DFT results

- F-43m ErAuSn (100) grown on Pm-3m BaZrO3 (100): r2SCAN+rVV10 work of separation 1.08 J/m², minimum distance across the interface d_min 2.27 Å, interface dipole 1.80 eV
- bilayer NiS: r2SCAN+rVV10 (remark: this method failed a lab check: work of separation) work of separation 0.448 J/m²
- Pm-3m LaZn(100) on Pm-3m SrMg(100): r2SCAN+rVV10 work of separation 1.97 J/m², minimum distance across the interface d_min 2.59 Å, contact potential difference 0.719 eV
- P63/mmc V2AlC(0001) on I4/mcm Ta2B(101): r2SCAN+rVV10 work of separation 4.88 J/m², minimum distance across the interface d_min 2.20 Å, contact potential difference 1.24 eV
- Pm-3m LiTl (110) grown on R3m GeTe (11-20): r2SCAN+rVV10 (remark: this method failed a lab check: work of separation) work of separation 0.89 J/m²
- Pmc21 AlGaN2 (100) [wurtzite (11-20)] grown on F-43m ZnSe (110): r2SCAN+rVV10 work of separation 0.84 J/m², minimum distance across the interface d_min 2.01 Å, interface dipole -0.19 eV
- Fm-3m VN(100) on Cm AlGa3N4(010) [wurtzite (11-20)]: r2SCAN+rVV10 (remark: this method failed a lab check: work of separation) work of separation 1.53 J/m²
- P42/mnm GeO2 (110) grown on Pnma YF3 (010): r2SCAN+rVV10 work of separation 0.824 J/m², minimum distance across the interface d_min 1.83 Å, interface dipole 1.25 eV
- Fd-3m ZnFe2O4 (100) grown on F-43m InAs (100): r2SCAN+rVV10 work of separation 1.71 J/m², minimum distance across the interface d_min 2.13 Å, interface dipole 1.43 eV
- In (101)–O-terminated PtCoO2 (01−11) (delafossite structure) interface: r2SCAN+rVV10 (remark: this method failed its lab check) work of separation 2.11 J/m², work of adhesion (lesser of the work of separation and twice the metal surface energy) 1.03 J/m², wetting angle 0 degrees
- P63/mmc Zr3Al3C5 (0001) grown on Fm-3m ZrN (100): r2SCAN+rVV10 work of separation 1.85 J/m², minimum distance across the interface d_min 2.15 Å, contact potential difference 2.22 eV
- P42/mnm SnO2(100) on Fmmm Cs2P3(001): r2SCAN+rVV10 work of separation 0.57 J/m², minimum distance across the interface d_min 2.90 Å, interface dipole 4.58 eV
- Pm-3m Rb3AuO (110) grown on Fd-3m Si (110), coincidence cell 3: r2SCAN+rVV10 work of separation 0.486 J/m², minimum distance across the interface d_min 3.47 Å
- I-42d AgInSe2 (101) grown on P-4m2 InGaSb2 (100) [zincblende (110)]: r2SCAN+rVV10 work of separation 0.608 J/m², minimum distance across the interface d_min 2.62 Å, interface dipole 0.612 eV
- Pm-3m NdHg(100) on Pbca ZnAs(010): r2SCAN+rVV10 (remark: this method failed a lab check: work of separation) work of separation 2.25 J/m²
- Ccce AuSn4 (001) grown on P-3m1 NiTe2 (0001): r2SCAN+rVV10 work of separation 0.77 J/m², minimum distance across the interface d_min 3.05 Å, contact potential difference -0.32 eV